1. orthorhombic RaMg2TeS2 (Immm), on the lattice of RaMg2SeS2: HSE06 calculated band gap 2.16 eV
2. MgSn4Te5 (R-3m), (11-20) surface, 8.8 Å film: HSE03 calculated band gap 1.24 eV
3. B2 CoGa: r2SCAN lattice constant a 2.843 Å; vs experiment: a = 2.882 Å (CsCl type)
4. ordered Hf0.5Zr0.5O2 (Pc), silicon–silicon defect pair (Si_Hf–Si_Hf), an ordered alloy: r2SCAN (remark: some electrons of Si_Hf–Si_Hf(-2) may be the host's own) binding energy (positive if they attract) (Si_Hf(-1) + Si_Hf(-1) → Si_Hf–Si_Hf(-2)) 0.87 eV
5. cubic Pb4Al6O12Te (I-43m): mBJ (remark: doubtful) hole mass (harmonic mean over directions) 3.304 m_e
6. cubic titanium disulfide (Fd-3m), -1.5% biaxial strain in the (110) plane: PBEsol (remark: doubtful) lowest optical phonon at the zone centre (negative if imaginary) 85.87 cm⁻¹
7. hexagonal Pd9Cu3B5 (P-62m): r2SCAN states at the Fermi level per eV per atom of its element (Pd 4d) 0.15, states at the Fermi level per eV per atom of its element (Cu 3d) 0.10, states at the Fermi level per eV per atom of its element (B 2p) 0.24
8. orthorhombic Ta2Ni3Ru3 (Pmmm): r2SCAN magnetisation 0.046 T, spin polarisation at Fermi level 0.0 %
9. hexagonal LiCo6Ge6 (P6/mmm): r2SCAN largest atomic moment 0.93 μB, magnetisation 0.09 T, size of the spin polarisation at Fermi level 10 %, lead of parallel spins over the best other order -8 meV per magnetic atom
10. orthorhombic Y7Au2S2 (Imm2): r2SCAN net spin moment (with spin-orbit coupling) 3.05 μB per formula unit
11. orthorhombic MnS (manganese sulfide) (Amm2): r2SCAN net moment 0.00 μB/atom
12. monoclinic Hf3Ta4NbC8 (P2/m), scandium substitutional on tantalum (Sc_Ta) (site 1 of 3), 1 in 8: r2SCAN+SOC (remark: doubtful: it includes the strain energy of another functional's geometry) substitution energy -0.56 eV
13. monoclinic RbLu(SO4)2 (P2/c), at 600 K: r2SCAN cubic forces at classical thermal displacements percent of harmonic 17
14. Zr3Fe2Pd (P4/mmm): r2SCAN field gradient Vzz (Fe) 1.13 ×10²¹ V/m², field gradient's asymmetry (Fe) 0.00, field gradient Vzz (Pd) -6.09 ×10²¹ V/m², field gradient's asymmetry (Pd) 0.00, quadrupole coupling size (Pd) 97.2 MHz, highest NQR line (Pd) 29.2 MHz
15. hexagonal Ca3AuAl3Sn2 (P-62m): r2SCAN shear modulus 45.1 GPa, Young's modulus 108 GPa, Poisson ratio 0.20, density 5.09 g/cm³, hydrostatic bulk modulus 59.7 GPa, universal anisotropy index 0.21
16. orthorhombic Eu2AuGe3 (111) surface (Fmmm), terminated by AuGe over 2 Eu: r2SCAN moment within spheres of topmost atoms (Eu) 6.85 μB